PBEsol run on SiI4 (No. 205) finished: E_form = -0.33 eV per atom [experiment: formation enthalpy = -199 kJ/mol (298 K)]
HSE06 run on Sn5S2Se2Te (No. 160) finished: E_form = -0.34 eV per atom
r2SCAN+rVV10+SOC run on Pb2AsI (No. 166) finished: E_form = -0.40 eV per atom
PET-MAD-S 1.6 (machine-learned potential) run on CdInAsS (R3m) finished: E_form = -0.58 eV per atom
r2SCAN run on VOs2Si (No. 225) finished: E_form = -0.42 eV per atom
r2SCAN+rVV10 run on Ga7P2As4Sb (No. 160) finished: E_form = -0.39 eV per atom
r2SCAN run on Cd2K3SbO6 (No. 12) finished: E_form = -1.62 eV per atom
r2SCAN run on CuMgSi2As4 (No. 82) finished: E_form = -0.19 eV per atom
optB88-vdW run on rock salt ZrC finished: E_form = -0.97 eV per atom [experiment: formation enthalpy = -45 kcal/mol, or -0.976 eV/atom (NaCl type)]
HSE06+D3(BJ) run on AgGaP2Se6 (C2) finished: E_form = -0.28 eV per atom
r2SCAN run on GaRh4ZrMg2 (No. 123) finished: E_form = -0.80 eV per atom
optB88-vdW run on HfPbO3 (No. 148) finished: E_form = -2.82 eV per atom